{"formula": "tin sesquiselenide (Sn2Se3)", "sg": "P-3m1", "case": "119Sn nuclear gamma resonance (NGR) spectrum", "xc": "r²SCAN+rVV10", "chemical isomer shift of tin relative to SnO2 or CaSnO3 [mm/s]": 2.52, "QS(Sn) [mm/s]": 0.06, "electric field gradient V_zz at Sn [×10²¹ V/m²]": -0.75, "EFG asymmetry parameter η at the Sn site": 0.00}
{"formula": "BeSnSb2", "sg": "I-42d", "case": "119Sn nuclear gamma resonance (NGR) spectrum", "xc": "r²SCAN+rVV10", "chemical isomer shift of tin relative to SnO2 or CaSnO3 [mm/s]": 1.94, "QS(Sn) [mm/s]": -0.07, "electric field gradient V_zz at Sn [×10²¹ V/m²]": 0.90, "EFG asymmetry parameter η at the Sn site": 0.00}
{"formula": "Y4SnCSb", "sg": "Cmcm", "case": "119Sn nuclear gamma resonance (NGR) spectrum", "xc": "DFT (r2SCAN)", "chemical isomer shift of tin relative to SnO2 or CaSnO3 [mm/s]": 1.73, "QS(Sn) [mm/s]": 0.56, "electric field gradient V_zz at Sn [×10²¹ V/m²]": -6.79, "EFG asymmetry parameter η at the Sn site": 0.03}
{"formula": "Sc3Ni4Sn2", "sg": "P-3m1", "case": "119Sn nuclear gamma resonance (NGR) spectrum", "xc": "DFT (r2SCAN)", "chemical isomer shift of tin relative to SnO2 or CaSnO3 [mm/s]": 1.36, "QS(Sn) [mm/s]": 0.37, "electric field gradient V_zz at Sn [×10²¹ V/m²]": -4.48, "EFG asymmetry parameter η at the Sn site": 0.00}
{"formula": "K2TiSnCl8", "sg": "P2/m", "case": "119Sn nuclear gamma resonance (NGR) spectrum", "xc": "r²SCAN+rVV10", "chemical isomer shift of tin relative to SnO2 or CaSnO3 [mm/s]": 4.03, "QS(Sn) [mm/s]": 1.29, "electric field gradient V_zz at Sn [×10²¹ V/m²]": -15.0, "EFG asymmetry parameter η at the Sn site": 0.47}
{"formula": "ScPdPtSn", "sg": "F-43m", "case": "119Sn nuclear gamma resonance (NGR) spectrum", "xc": "DFT (r2SCAN)", "chemical isomer shift of tin relative to SnO2 or CaSnO3 [mm/s]": 1.41, "QS(Sn) [mm/s]": 0.00}
{"formula": "SnS", "sg": "P3m1", "case": "119Sn Mössbauer spectrum", "xc": "r²SCAN+rVV10", "chemical isomer shift of tin relative to SnO2 or CaSnO3 [mm/s]": 3.18, "QS(Sn) [mm/s]": 1.17, "electric field gradient V_zz at Sn [×10²¹ V/m²]": -14.2, "EFG asymmetry parameter η at the Sn site": 0.00}
{"formula": "SnSbSe", "sg": "R-3m", "case": "119Sn nuclear gamma resonance (NGR) spectrum", "xc": "r²SCAN+rVV10", "chemical isomer shift of tin relative to SnO2 or CaSnO3 [mm/s]": 2.94, "QS(Sn) [mm/s]": 0.59, "electric field gradient V_zz at Sn [×10²¹ V/m²]": -7.10, "EFG asymmetry parameter η at the Sn site": 0.00}
{"formula": "ZrCoSn", "sg": "P-62m", "case": "119Sn nuclear gamma resonance (NGR) spectrum", "xc": "DFT (r2SCAN)", "chemical isomer shift of tin relative to SnO2 or CaSnO3 [mm/s]": 1.51, "QS(Sn) [mm/s]": 0.37, "electric field gradient V_zz at Sn [×10²¹ V/m²]": -4.45, "EFG asymmetry parameter η at the Sn site": 0.10}
{"formula": "Pd5SnBi", "sg": "P4/mmm", "case": "119Sn nuclear gamma resonance (NGR) spectrum", "xc": "DFT (r2SCAN)", "chemical isomer shift of tin relative to SnO2 or CaSnO3 [mm/s]": 1.60, "QS(Sn) [mm/s]": 0.37, "electric field gradient V_zz at Sn [×10²¹ V/m²]": -4.49, "EFG asymmetry parameter η at the Sn site": 0.00}
{"formula": "SrSnSiO5", "sg": "C2/c", "case": "119Sn nuclear gamma resonance (NGR) spectrum", "xc": "DFT (r2SCAN)", "chemical isomer shift of tin relative to SnO2 or CaSnO3 [mm/s]": 0.03, "QS(Sn) [mm/s]": 1.74, "electric field gradient V_zz at Sn [×10²¹ V/m²]": -20.7, "EFG asymmetry parameter η at the Sn site": 0.28}
{"formula": "ZrRhSn", "sg": "P-62c", "case": "119Sn nuclear gamma resonance (NGR) spectrum", "xc": "DFT (r2SCAN)", "chemical isomer shift of tin relative to SnO2 or CaSnO3 [mm/s]": 1.53, "QS(Sn) [mm/s]": 0.57, "electric field gradient V_zz at Sn [×10²¹ V/m²]": -6.19, "EFG asymmetry parameter η at the Sn site": 0.85}
{"formula": "CeSn3", "sg": "Pm-3m", "case": "119Sn nuclear gamma resonance (NGR) spectrum", "xc": "DFT (r2SCAN)", "chemical isomer shift of tin relative to SnO2 or CaSnO3 [mm/s]": 2.42, "QS(Sn) [mm/s]": -1.49, "electric field gradient V_zz at Sn [×10²¹ V/m²]": 17.9}
{"formula": "Pd6SnTe2", "sg": "I4mm", "case": "119Sn nuclear gamma resonance (NGR) spectrum", "xc": "DFT (r2SCAN)", "chemical isomer shift of tin relative to SnO2 or CaSnO3 [mm/s]": 1.59, "QS(Sn) [mm/s]": 0.28, "electric field gradient V_zz at Sn [×10²¹ V/m²]": -3.33, "EFG asymmetry parameter η at the Sn site": 0.00}
{"formula": "Mg2Ir5SnB2", "sg": "P4/mbm", "case": "119Sn nuclear gamma resonance (NGR) spectrum", "xc": "DFT (r2SCAN)", "chemical isomer shift of tin relative to SnO2 or CaSnO3 [mm/s]": 1.11, "QS(Sn) [mm/s]": -1.06, "electric field gradient V_zz at Sn [×10²¹ V/m²]": 12.8, "EFG asymmetry parameter η at the Sn site": 0.00}
{"formula": "Np2SnF11", "sg": "Ibam", "case": "119Sn nuclear gamma resonance (NGR) spectrum", "xc": "DFT (r2SCAN)", "chemical isomer shift of tin relative to SnO2 or CaSnO3 [mm/s]": -0.45, "QS(Sn) [mm/s]": -0.47, "electric field gradient V_zz at Sn [×10²¹ V/m²]": 5.62, "EFG asymmetry parameter η at the Sn site": 0.02}
{"formula": "CrPd14Sn", "sg": "P4/mmm", "case": "119Sn nuclear gamma resonance (NGR) spectrum", "xc": "DFT (r2SCAN)", "chemical isomer shift of tin relative to SnO2 or CaSnO3 [mm/s]": 1.40, "QS(Sn) [mm/s]": 0.15, "electric field gradient V_zz at Sn [×10²¹ V/m²]": -1.86, "EFG asymmetry parameter η at the Sn site": 0.00}
{"formula": "Pb7SnTe8", "sg": "Fm-3m", "case": "119Sn nuclear gamma resonance (NGR) spectrum", "xc": "r²SCAN+rVV10", "chemical isomer shift of tin relative to SnO2 or CaSnO3 [mm/s]": 3.61, "QS(Sn) [mm/s]": 0.00}
{"formula": "CaPtGaSn", "sg": "C2/m", "case": "119Sn Mössbauer spectrum", "xc": "DFT (r2SCAN)", "chemical isomer shift of tin relative to SnO2 or CaSnO3 [mm/s]": 1.87, "QS(Sn) [mm/s]": -0.99, "electric field gradient V_zz at Sn [×10²¹ V/m²]": 12.0, "EFG asymmetry parameter η at the Sn site": 0.03}
{"formula": "Ba2Pt4Zn3Sn", "sg": "P-4m2", "case": "119Sn nuclear gamma resonance (NGR) spectrum", "xc": "DFT (r2SCAN)", "chemical isomer shift of tin relative to SnO2 or CaSnO3 [mm/s]": 1.86, "QS(Sn) [mm/s]": 0.53, "electric field gradient V_zz at Sn [×10²¹ V/m²]": -6.37, "EFG asymmetry parameter η at the Sn site": 0.00}
{"formula": "KCuSnTe3", "sg": "P2_1/m", "case": "119Sn nuclear gamma resonance (NGR) spectrum", "xc": "r²SCAN+rVV10", "chemical isomer shift of tin relative to SnO2 or CaSnO3 [mm/s]": 2.08, "QS(Sn) [mm/s]": 0.38, "electric field gradient V_zz at Sn [×10²¹ V/m²]": -4.64, "EFG asymmetry parameter η at the Sn site": 0.07}
{"formula": "SrPtSn", "sg": "C2/m", "case": "119Sn nuclear gamma resonance (NGR) spectrum", "xc": "DFT (r2SCAN)", "chemical isomer shift of tin relative to SnO2 or CaSnO3 [mm/s]": 1.93, "QS(Sn) [mm/s]": -1.49, "electric field gradient V_zz at Sn [×10²¹ V/m²]": 15.9, "EFG asymmetry parameter η at the Sn site": 0.91}
{"formula": "Y2Pt9Sn", "sg": "P4/mmm", "case": "119Sn Mössbauer spectrum", "xc": "DFT (r2SCAN)", "chemical isomer shift of tin relative to SnO2 or CaSnO3 [mm/s]": 1.46, "QS(Sn) [mm/s]": 0.06, "electric field gradient V_zz at Sn [×10²¹ V/m²]": -0.70, "EFG asymmetry parameter η at the Sn site": 0.00}
{"formula": "Ba2Ga3Sn", "sg": "Pmm2", "case": "119Sn Mössbauer spectrum", "xc": "DFT (r2SCAN)", "chemical isomer shift of tin relative to SnO2 or CaSnO3 [mm/s]": 1.88, "QS(Sn) [mm/s]": 0.58, "electric field gradient V_zz at Sn [×10²¹ V/m²]": -7.00, "EFG asymmetry parameter η at the Sn site": 0.16}